DFT results

[r2SCAN+rVV10] BiGeTe3 (space group R-3), temperature: 300: r2SCAN-BTE phonon thermal conductivity at 300 K, maximised over all directions = 2.67 W m⁻¹ K⁻¹, direction-averaged phonon thermal conductivity of the isotopically pure crystal at 300 K from the Boltzmann transport equation with r2SCAN = 2.07 W m⁻¹ K⁻¹, proportion of heat-carrying phonon scattering due to four-phonon interactions in an r2SCAN BTE calculation at 300 K = 8.7 %, phonon mean-free-path at a normalised accumulated thermal conductivity of 0.5 at 300 K (Peierls–Boltzmann equation, r²SCAN) = 49.9 nm, lattice thermal conductivity along the a axis at 300 K from the Boltzmann transport equation with r2SCAN = 2.67 W m⁻¹ K⁻¹, b-axis lattice thermal conductivity at 300 K from the Boltzmann transport equation with r2SCAN = 2.67 W m⁻¹ K⁻¹
[r2SCAN] Hg3BeTe4 (mercury beryllium telluride) (space group I-42m), temperature: 300: r2SCAN-BTE phonon thermal conductivity at 300 K, maximised over all directions = 0.87 W m⁻¹ K⁻¹, direction-averaged phonon thermal conductivity of the isotopically pure crystal at 300 K from the Boltzmann transport equation with r2SCAN = 0.84 W m⁻¹ K⁻¹, proportion of heat-carrying phonon scattering due to four-phonon interactions in an r2SCAN BTE calculation at 300 K = 32.5 %, phonon mean-free-path at a normalised accumulated thermal conductivity of 0.5 at 300 K (Peierls–Boltzmann equation, r²SCAN) = 108.5 nm, lattice thermal conductivity along the a axis at 300 K from the Boltzmann transport equation with r2SCAN = 0.87 W m⁻¹ K⁻¹, b-axis lattice thermal conductivity at 300 K from the Boltzmann transport equation with r2SCAN = 0.87 W m⁻¹ K⁻¹
[r2SCAN] Cu2ZnSiTe2Se2 (space group C2): r2SCAN-BTE phonon thermal conductivity at 300 K, maximised over all directions = 6.08 W m⁻¹ K⁻¹
[r2SCAN] YTaRu2Os2Sn2 (space group P-4m2), temperature: 300: r2SCAN-BTE phonon thermal conductivity at 300 K, maximised over all directions = 10.47 W m⁻¹ K⁻¹, direction-averaged phonon thermal conductivity of the isotopically pure crystal at 300 K from the Boltzmann transport equation with r2SCAN = 10.32 W m⁻¹ K⁻¹, proportion of heat-carrying phonon scattering due to four-phonon interactions in an r2SCAN BTE calculation at 300 K = 6.2 %, phonon mean-free-path at a normalised accumulated thermal conductivity of 0.5 at 300 K (Peierls–Boltzmann equation, r²SCAN) = 28.2 nm, lattice thermal conductivity along the a axis at 300 K from the Boltzmann transport equation with r2SCAN = 10.47 W m⁻¹ K⁻¹, b-axis lattice thermal conductivity at 300 K from the Boltzmann transport equation with r2SCAN = 10.47 W m⁻¹ K⁻¹
[r2SCAN] Cu3Au3Nb2Te8 (copper gold niobium telluride) (space group R3m), temperature: 300: r2SCAN-BTE phonon thermal conductivity at 300 K, maximised over all directions = 2.07 W m⁻¹ K⁻¹, direction-averaged phonon thermal conductivity of the isotopically pure crystal at 300 K from the Boltzmann transport equation with r2SCAN = 1.99 W m⁻¹ K⁻¹, proportion of heat-carrying phonon scattering due to four-phonon interactions in an r2SCAN BTE calculation at 300 K = 9.0 %, phonon mean-free-path at a normalised accumulated thermal conductivity of 0.5 at 300 K (Peierls–Boltzmann equation, r²SCAN) = 113.9 nm, lattice thermal conductivity along the a axis at 300 K from the Boltzmann transport equation with r2SCAN = 1.94 W m⁻¹ K⁻¹, b-axis lattice thermal conductivity at 300 K from the Boltzmann transport equation with r2SCAN = 1.94 W m⁻¹ K⁻¹
[r2SCAN] RaMnO3 (space group P63/mmc), temperature: 300 (remark: without scattering by spins): r2SCAN-BTE phonon thermal conductivity at 300 K, maximised over all directions = 46.61 W m⁻¹ K⁻¹, direction-averaged phonon thermal conductivity of the isotopically pure crystal at 300 K from the Boltzmann transport equation with r2SCAN = 17.85 W m⁻¹ K⁻¹, lattice thermal conductivity along the a axis at 300 K from the Boltzmann transport equation with r2SCAN = 3.39 W m⁻¹ K⁻¹, b-axis lattice thermal conductivity at 300 K from the Boltzmann transport equation with r2SCAN = 3.39 W m⁻¹ K⁻¹, r2SCAN BTE lattice thermal conductivity along c at 300 K = 46.61 W m⁻¹ K⁻¹